DFT-r2SCAN gives Y$_2$MnNi$_2$ (No. 64) a net moment per formula unit of 0.00 μB.
DFT-r2SCAN predicts that YRh$_3$B$_2$ (No. 191) has a net moment m per formula unit of 0.00 Bohr magnetons.
PBEsol+U+SOC predicts that sodium nickelate (No. 14) (remark: other calculations of this phase find no net moment) has a total magnetic moment per formula unit of 1.00 μB.
r2SCAN+rVV10 predicts that Sr$_2$AgCl$_6$ (No. 14) has a total magnetic moment of 1.00 μB per formula unit.